Simulation summary

Within MACE-MPA-0 (machine-learned potential), CrMo$_{2}$N$_{3}$ (P-3m1, No. 164) is found to have a conventional cell volume of 114.1 Å³ and a number of formula units Z of 2.
Within r2SCAN, M'-DyTaO$_{4}$ is found to have a unit-cell volume of 146.4 Å³ and a number of formula units Z of 2.
BeThN2 (R-3m) was studied in r2SCAN+rVV10, where its volume of the unit cell (hexagonal axes, Z = 3) equals 196.0 Å³.
Within MEAM (force field), PtNi2 (Immm) is found to have a unit cell volume of 73.72 Å³ and a number of formula units Z of 2.
Sr$_{2}$NpO$_{4}$ (Pbam, No. 55) was studied in r2SCAN, where its unit-cell volume (14 atoms) equals 228.1 Å³ and its volume per atom equals 16.29 Å³.
TiRh3 (Pm-3m) was studied in r2SCAN, where its conventional cell volume (4 atoms) equals 55.76 Å³ and its volume per atom equals 13.94 Å³.
Within SevenNet-0 (machine-learned potential), BaSrCuWO$_{6}$ (I-4, No. 82) is found to have a volume of the unit cell (20 atoms) of 271.5 Å³.
Within r2SCAN+rVV10, Ca(IO3)2 (P21/c) is found to have a unit cell volume (Z = 2) of 274.9 Å³.
Within rSCAN, LiGaSi (P6$_{3}$/mmc, No. 194) is found to have a unit cell volume (Z = 2) of 115.9 Å³.
Within r2SCAN, C-type AlP$_{3}$O$_{9}$ (Cc, No. 9) is found to have a unit cell volume (156 atoms) of 1791 Å³.
Within PBEsol, rutile TiO$_{2}$ is found to have a cell volume V (6 atoms) of 62.31 Å³.
BaLaCuO$_{2}$(BO$_{3}$) (P4bm, No. 100) was studied in r2SCAN, where its unit cell volume equals 233.5 Å³ and its number of atoms in the cell equals 18.
Within r2SCAN, Ca$_{2}$Cu$_{2}$In (Immm, No. 71) is found to have a unit cell volume (10 atoms) of 222.9 Å³.
TaVO$_{5}$ (P2/m, No. 10) was studied in r2SCAN, where its cell volume equals 160.0 Å³, its number of formula units Z equals 2 and its volume per atom equals 11.43 Å³.
Within HSE06, η-Ti$_{4}$Fe$_{2}$O is found to have a cell volume (112 atoms) of 1491 Å³ and a volume per atom of 13.31 Å³.
Hf$_{5}$SiN$_{8}$ (R-3m, No. 166) was studied in vdW-DF-cx, where its unit cell volume (hexagonal axes, 42 atoms) equals 516.4 Å³.
ZrGa$_{2}$Al (I4/mmm, No. 139) was studied in r2SCAN, where its unit cell volume equals 136.8 Å³, its number of formula units Z equals 2 and its volume per atom equals 17.10 Å³.
Within PBE, Rb$_{2}$HfSe$_{3}$ (Cmc2$_{1}$, No. 36) is found to have a cell volume V (Z = 4) of 857.8 Å³ and a volume per atom of 35.74 Å³.
Within BEEF-vdW, Lu2GeO2 (I4/mmm) is found to have a volume of the unit cell (10 atoms) of 185.1 Å³.
Sr$_{4}$CoAg$_{3}$ (R-3m, No. 166) was studied in r2SCAN (remark: not the ground state), where its volume of the unit cell (hexagonal axes, 24 atoms) equals 699.9 Å³ and its volume per atom equals 29.16 Å³.
C$_{6}$H$_{3}$ONCl$_{4}$ (P-1, No. 2) was studied in r2SCAN+rVV10, where its volume of the unit cell (30 atoms) equals 440.7 Å³ and its volume per atom equals 14.69 Å³.
Fr$_{6}$Se$_{2}$IBr (P-6m2, No. 187) was studied in AM05, where its cell volume V equals 612.2 Å³ and its number of formula units Z equals 1.
TaP$_{2}$ (P6/mmm, No. 191) was studied in PBEsol, where its unit cell volume (Z = 1) equals 42.89 Å³.
InAl3Sb4 (Pmm2) was studied in HISS, where its cell volume equals 241.9 Å³ and its number of formula units Z equals 1.
Within r2SCAN, V3W6Mo (P-1) is found to have a cell volume V (20 atoms) of 301.8 Å³.
Rb$_{2}$ZnSiH$_{6}$ (R-3m, No. 166) was studied in r2SCAN, where its cell volume V (hexagonal axes) equals 1169 Å³, its number of atoms in the cell equals 60 and its volume per atom equals 19.49 Å³.
Hf$_{4}$Ni$_{4}$BiSb$_{3}$ (P2$_{1}$/m, No. 11) was studied in rVV10, where its volume of the conventional unit cell (Z = 2) equals 524.3 Å³.
Within r2SCAN+rVV10, Nb$_{2}$VRu$_{3}$ (Pmma, No. 51) is found to have a unit cell volume (Z = 2) of 178.3 Å³.
Cs2FBr (P4/mmm) was studied in PBE, where its unit cell volume (Z = 1) equals 134.1 Å³.
Al$_{6}$P$_{5}$Sb (P3m1, No. 156) was studied in r2SCAN, where its unit cell volume equals 262.5 Å³ and its number of atoms in the cell equals 12.
Within r2SCAN+rVV10, WSi$_{8}$As$_{7}$S$_{8}$ (P1, No. 1) is found to have a cell volume V of 527.3 Å³ and a number of formula units Z of 1.
Within HSE06, KLiMgSe2 (I-4m2) is found to have a cell volume of 253.6 Å³ and a number of formula units Z of 2.